Q: What does DFT-HSE06 give for Ba₃Hf₃As₅P (No. 8)?
A: The volume of the unit cell (Z = 2) is 629.1 Å³ and the volume per atom is 26.21 Å³.